Calculated properties

We ran r2SCAN meta-GGA on orthorhombic SrCaMgGa$_{7}$ in Pmm2 (periodic 1/1 multilayer) and found that its density of electronic states g(E) within roughly 0.4 eV on either side of the Fermi level is 0.215 states/eV per atom.
We ran OFR2 on Ge6Si5C5 in Cm (at 2 GPa) and found that its density of electronic states g(E) within roughly 0.4 eV on either side of the Fermi level is 0.223 states/eV per atom.
We ran BEEF-vdW on orthorhombic Hf$_{2}$Sc$_{4}$CuAu in Pmmm (periodic 2/2 multilayer) and found that its density of electronic states g(E) within roughly 0.4 eV on either side of the Fermi level is 1.159 states/eV per atom.
We ran r²SCAN+SOC on Sb$_\text{Pd}$ in hexagonal TiPdGe in P-62m (doped with 11.1% antimony) and found that its density of electronic states g(E) within roughly 0.4 eV on either side of the Fermi level is 0.649 states/eV per atom.
When Si$_\text{Ge}$ (site 1 of 3) in orthorhombic La$_{2}$Pt$_{3}$HfGe$_{4}$ in C222 (sublattice concentration 1/12) is calculated with optB88-vdW, the density of electronic states g(E) within roughly 0.4 eV on either side of the Fermi level is 0.389 states/eV per atom.
We ran DFT (PBEsol) on orthorhombic Ta$_{4}$W$_{3}$Ru in Fmmm and found that its density of electronic states g(E) within roughly 0.4 eV on either side of the Fermi level is 0.491 states/eV per atom and its energy relative to the Pmmm ordering is -0.597 meV atom⁻¹.
When trigonal TaNb$_{5}$S$_{6}$ in P-31m (+2% biaxial strain parallel to (0001)) is calculated with DFT (PBEsol), the density of electronic states g(E) within roughly 0.4 eV on either side of the Fermi level is 0.609 states/eV per atom and the average in-plane normal stress (+ tensile, − compressive) is 5.843 GPa.
We ran SCAN on hexagonal Pd$_{7}$AuIn$_{4}$ in P-6m2 and found that its density of electronic states g(E) within roughly 0.4 eV on either side of the Fermi level is 0.337 states/eV per atom.
When tetragonal LaSmN$_{2}$ in P4/mmm is calculated with HSE06 hybrid DFT (remark: doubtful: the run may have ended in a false, metastable or unconverged electronic or spin state), the density of electronic states g(E) within roughly 0.4 eV on either side of the Fermi level is 0.614 states/eV per atom, the spin polarization near the Fermi level is 88.72 % and the maximum site-projected spin moment is 5.237 μB.
When a neutral Zr-on-Se antisite (4-fold site) in ScZr4Se8 in R-3m (26-atom cell) is calculated with r2SCAN meta-GGA, the density of electronic states g(E) within roughly 0.4 eV on either side of the Fermi level is 0.464 states/eV per atom.
When Y2Ir4RhB4 in Fmmm is calculated with DFT (PBEsol), the density of electronic states g(E) within roughly 0.4 eV on either side of the Fermi level is 0.275 states/eV per atom.
We ran HSE06 hybrid DFT on Mn$_\text{Hf}$ in hexagonal Hf$_{2}$S in P6$_{3}$/mmc (sublattice concentration 1/16) and found that its density of electronic states g(E) within roughly 0.4 eV on either side of the Fermi level is 0.231 states/eV per atom, its spin polarization near the Fermi level is -1.99 %, its total spin magnetic moment of the cell is 4.53 μB and its maximum site-projected spin moment is 4.406 μB.
We ran HISS on neutral V$_\text{Zn}$ in hexagonal Zr$_{4}$ZnN$_{3}$ in P6$_{3}$/mmc (48 atoms/cell) and found that its density of electronic states g(E) within roughly 0.4 eV on either side of the Fermi level is 0.340 states/eV per atom.
When rhombohedral Nb$_{3}$VTe$_{8}$ in R-3m is calculated with rVV10 (remark: not the ground state), the density of electronic states g(E) within roughly 0.4 eV on either side of the Fermi level is 0.622 states/eV per atom, the spin polarization near the Fermi level is 8.07 %, the G$_{H}$ is 18.35 GPa, the aggregate Young's modulus Y (VRH) is 46.43 GPa, the elastic stiffness constant C$_{11}$ is 82.48 GPa and the elastic stiffness constant C$_{12}$ is 17.52 GPa.
We ran HSE06 hybrid DFT on Zn$_\text{Al}$ (2-fold site) in tetragonal RhAl$_{5}$ in I4/mcm (sublattice concentration 1/20) and found that its density of electronic states g(E) within roughly 0.4 eV on either side of the Fermi level is 0.278 states/eV per atom.
We ran optB88-vdW on neutral O$_\text{i}$ in tetragonal LaPd$_{2}$O$_{4}$ in I4$_{1}$/a (28 atoms/cell) and found that its density of electronic states g(E) within roughly 0.4 eV on either side of the Fermi level is 0.543 states/eV per atom.
When P$_\text{C}$ in tetragonal YRu$_{2}$Zn$_{2}$C in P4/mmm (sublattice concentration 1/4) is calculated with r²SCAN+SOC, the density of electronic states g(E) within roughly 0.4 eV on either side of the Fermi level is 0.368 states/eV per atom.
When Te substituting for Se (site 3 of 3) in Nb2W2S5Se3 in P1 (1 in 6) is calculated with DFT-LDA, the density of electronic states g(E) within roughly 0.4 eV on either side of the Fermi level is 0.397 states/eV per atom.
We ran r2SCAN meta-GGA on Cd3HgTl4Cl4 in I-42m (-1.2% biaxial strain in the (001) plane) and found that its density of electronic states g(E) within roughly 0.4 eV on either side of the Fermi level is 0.108 states/eV per atom, its strain energy E$_{s}$ is 1.203 meV atom⁻¹ and its average in-plane normal stress (+ tensile, − compressive) is -0.510 GPa.
When Ru2Rh3Co5 in P3m1 is calculated with OFR2, the density of electronic states g(E) within roughly 0.4 eV on either side of the Fermi level is 1.158 states/eV per atom, the spin polarization near the Fermi level is -15.76 % and the maximum site-projected spin moment is 1.826 μB.
We ran HSE06 hybrid DFT on Nb5Mo in C2/m and found that its density of electronic states g(E) within roughly 0.4 eV on either side of the Fermi level is 1.000 states/eV per atom.
We ran r2SCAN meta-GGA on neutral Pd$_\text{Sc}$ in cubic MgScPdNi in F-43m (32 atoms/cell) and found that its density of electronic states g(E) within roughly 0.4 eV on either side of the Fermi level is 0.552 states/eV per atom.
When Mg$_\text{Zn}$ in tetragonal ZrCo$_{2}$Zn in P4/mmm (sublattice concentration 1/8) is calculated with BEEF-vdW, the density of electronic states g(E) within roughly 0.4 eV on either side of the Fermi level is 0.359 states/eV per atom.
When tetragonal RuGa$_{2}$ in P4/mmm is calculated with r2SCAN meta-GGA, the density of electronic states g(E) within roughly 0.4 eV on either side of the Fermi level is 0.365 states/eV per atom, the highest Γ-point phonon frequency of the simulation cell is 318.9 cm^-1, the unscreened plasma energy averaged over polarisation directions is 6.635 eV, the Drude ħω_p (ab-plane component) is 6.915 eV, the c-axis Drude plasma frequency is 6.036 eV and the direction-averaged ρλ is 10.22 10⁻¹⁶ Ω m².